We ran r2SCAN+rVV10 on ordered Ba0.5Ca0.5Se in R-3m and found that its first-step mass loss due to Se release is 23.5 %.